Computed values

BaSr2CaIn4 (R-3m)
functional: r2SCAN
elastic tensor component C11: 58.3 GPa
elastic tensor component C12: 19.8 GPa
elastic tensor component C13: 15.3 GPa
elastic tensor component C33: 50.9 GPa
elastic tensor component C44: 16.3 GPa
elastic tensor component C14: -9.2 GPa

monoclinic C₁₄H₁₂CdN₈S₂ (C2/c)
functional: r²SCAN+rVV10
elastic tensor component C11: 20.4 GPa
elastic tensor component C12: 15.1 GPa
elastic tensor component C13: 13.1 GPa
elastic tensor component C22: 20.9 GPa
elastic tensor component C23: 15.4 GPa
elastic tensor component C33: 22.6 GPa

tetragonal Ti-Ta-Nb compound TiTa₅Nb₄ (P4/mmm)
functional: r2SCAN
elastic tensor component C11: 250 GPa
elastic tensor component C12: 143 GPa
elastic tensor component C13: 140 GPa
elastic tensor component C33: 249 GPa
elastic tensor component C44: 42.7 GPa
elastic tensor component C66: 47.5 GPa

orthorhombic Mg₂CoB₆ (magnesium cobalt boride) (Pbam)
functional: r2SCAN
elastic tensor component C11: 498 GPa
elastic tensor component C12: 78.3 GPa
elastic tensor component C13: 68.8 GPa
elastic tensor component C22: 480 GPa
elastic tensor component C23: 72.6 GPa
elastic tensor component C33: 318 GPa

tetragonal V-Mo-Al compound V₅MoAl₂ (I4/mmm)
functional: r2SCAN
elastic tensor component C11: 298 GPa
elastic tensor component C12: 89.1 GPa
elastic tensor component C13: 98.8 GPa
elastic tensor component C33: 226 GPa
elastic tensor component C44: 112 GPa
elastic tensor component C66: 104 GPa

tetragonal MnGaAlSe₄ (manganese gallium aluminum selenide) (I4̄)
functional: r²SCAN+rVV10
elastic tensor component C11: 57.4 GPa
elastic tensor component C12: 27.2 GPa
elastic tensor component C13: 35.8 GPa
elastic tensor component C33: 62.1 GPa
elastic tensor component C44: 32.7 GPa
elastic tensor component C66: 26.7 GPa

CdAs2 (P41212)
functional: r²SCAN+rVV10
elastic tensor component C11: 73.0 GPa
elastic tensor component C12: 41.7 GPa
elastic tensor component C13: 40.3 GPa
elastic tensor component C33: 84.3 GPa
elastic tensor component C44: 22.4 GPa
elastic tensor component C66: 31.4 GPa

tetragonal Y-Ag-Au compound Y₅AgAu₄ (P4/mmm)
functional: r2SCAN
elastic tensor component C11: 132 GPa
elastic tensor component C12: 69.2 GPa
elastic tensor component C13: 67.2 GPa
elastic tensor component C33: 132 GPa
elastic tensor component C44: 34.3 GPa
elastic tensor component C66: 35.0 GPa

CuZn2SeO6 (C2/c)
functional: r2SCAN
elastic tensor component C46: 7.1 GPa

monoclinic C₆H₅CuN₄O₂S (P2₁/c)
functional: r²SCAN+rVV10
elastic tensor component C44: 6.8 GPa
elastic tensor component C55: 12.4 GPa
elastic tensor component C66: 12.2 GPa
elastic tensor component C15: -11.8 GPa
elastic tensor component C25: 3.5 GPa
elastic tensor component C35: -5.1 GPa

monoclinic Sc₆AsSe₂S₃ (C2/m)
functional: r2SCAN
elastic tensor component C46: 26.0 GPa

monoclinic AgAuSe₄ (silver gold selenide) (P2/c)
functional: r2SCAN
elastic tensor component C46: -5.3 GPa

Sr2PtZn2 (C2/m)
functional: r2SCAN
elastic tensor component C46: 1.2 GPa

monoclinic Hf-Ir-Ga compound Hf₂IrGa (P2₁/m)
functional: r2SCAN
elastic tensor component C46: -2.4 GPa

triclinic C₂₄H₃₀Cd₂N₂O₁₀ (P1̄)
functional: r²SCAN+rVV10
elastic tensor component C44: 8.0 GPa
elastic tensor component C55: 9.6 GPa
elastic tensor component C66: 11.4 GPa
elastic tensor component C14: -2.5 GPa
elastic tensor component C15: -4.3 GPa
elastic tensor component C16: 1.3 GPa

rhombohedral Gd₂PtAl₆Si₄ (gadolinium platinum aluminum silicide) (R3̄m)
functional: r2SCAN
elastic tensor component C11: 170 GPa
elastic tensor component C12: 60.0 GPa
elastic tensor component C13: 50.4 GPa
elastic tensor component C33: 153 GPa
elastic tensor component C44: 53.6 GPa
elastic tensor component C14: 12.4 GPa